Calculated properties

| formula | functional | remark | result |
|---|---|---|---|
| LaSe(100) on tetragonal YSi$_2$(001) | r2SCAN+rVV10 | - | work of separation 1.35 J/m²; shortest distance across 2.86 Å; contact potential -2.23 eV |
| I-42d AgGaSe2(103) on I-42d CuAlTe2(103) | r2SCAN+rVV10 | - | work of separation 1.32 J/m²; shortest distance across 2.39 Å; interface dipole -0.18 eV |
| NbGa$_3$(112) on Mg(10-10), fit 4 | r2SCAN+rVV10 | - | work of separation 2.05 J/m²; shortest distance across 2.69 Å; contact potential 0.796 eV |
| Bi$_4$Se$_3$(0001) on cubic LaAlO$_3$(110) | r2SCAN+rVV10 | this method failed a lab check: work of separation | work of separation 0.401 J/m² |